Simulation summary

[r²SCAN] NiIn2 (I4/mcm): unit-cell volume (12 atoms) = 222.2 Å³
[PBEsol] Ga2PAs (Pmn21): volume of the conventional unit cell = 170.6 Å³, number of atoms in the cell = 8
[LDA] D8m W5Si3: unit cell volume (Z = 4) = 448.3 Å³
[B3LYP] Nb2CoO6 (Pbcn): conventional cell volume (Z = 4) = 420.1 Å³, volume per atom = 11.67 Å³
[r²SCAN] Zn3Ag9Sr (C2/m): cell volume V = 473.5 Å³, number of atoms in the cell = 26, volume per atom = 18.21 Å³
[r2SCAN+D4] As8O13 (Pmn2_1): conventional cell volume (42 atoms) = 668.2 Å³, volume per atom = 15.91 Å³
[r²SCAN] MgZn4O5 (Cmc21): cell volume = 473.6 Å³, number of atoms in the cell = 40
[CHGNet 0.3.0 (machine-learned potential)] CuMg2 (Fm-3m): cell volume V = 242.7 Å³, number of atoms in the cell = 12, volume per atom = 20.23 Å³
[PBEsol] Mo14NbTa (Cmmm): unit cell volume = 499.5 Å³, number of formula units Z = 2
[LDA] AlBN2 (Cm): conventional cell volume (Z = 2) = 70.58 Å³
[PBE+D3(BJ)] NbSe2 (P6_3/mmc): unit-cell volume = 122.9 Å³, number of formula units Z = 2
[optB88-vdW] GaIn2P3 (Imm2): unit cell volume (12 atoms) = 296.7 Å³
[r2SCAN+rVV10] BaSn2S5 (P1): unit cell volume = 220.5 Å³, number of formula units Z = 1, volume per atom = 27.56 Å³
[PET-OMAD-S (machine-learned potential)] Sn3Ge3N8 (Pm): volume of the conventional unit cell = 201.3 Å³, number of formula units Z = 1
[r²SCAN] Si: cell volume V (8 atoms) = 161.0 Å³
[r²SCAN] Mg3B5C (P-62m): volume of the unit cell = 81.99 Å³, number of formula units Z = 1